When Ra3UO6 (P21/c) is calculated with DFT-r2SCAN, the nearest-neighbour U–O distance is 2.08 Å and the nearest-neighbour Ra–O distance is 2.68 Å.

We ran DFT-r2SCAN on Cu₃O₆Se (Cmc2₁, #36) and found that its nearest-neighbour Se–O distance is 1.65 Å and its nearest-neighbour Cu–O distance is 1.86 Å.

When Ga₆MnSm₂ (Fm3̄m, #225) is calculated with DFT-r2SCAN, the nearest-neighbour Mn–Ga distance is 2.50 Å and the nearest-neighbour Sm–Ga distance is 3.13 Å.

When Cr₃K₂O₁₀ (P2₁/c, #14) is calculated with DFT-r2SCAN, the nearest-neighbour Cr–O distance is 1.58 Å and the nearest-neighbour K–O distance is 2.71 Å.

When Y₆AsP₅ (C2/m, #12) is calculated with DFT-r2SCAN, the nearest-neighbour Y–P distance is 2.82 Å and the nearest-neighbour Y–As distance is 2.88 Å.

When BiRbPo₂ (R3̄m, #166) is calculated with r2SCAN+rVV10, the nearest-neighbour Bi–Po distance is 3.24 Å and the nearest-neighbour Rb–Po distance is 3.71 Å.

When Mo₄V₅ (I4/mmm, #139) is calculated with DFT-r2SCAN, the V–V nearest-neighbor distance is 2.62 Å, the Mo–Mo nearest-neighbor distance is 2.64 Å and the nearest-neighbour V–Mo distance is 2.64 Å.

When La2Cu2Ga (Cmmm) is calculated with DFT-r2SCAN, the Cu–Cu nearest-neighbor distance is 2.54 Å, the nearest-neighbour Cu–Ga distance is 2.83 Å and the nearest-neighbour La–Cu distance is 3.08 Å.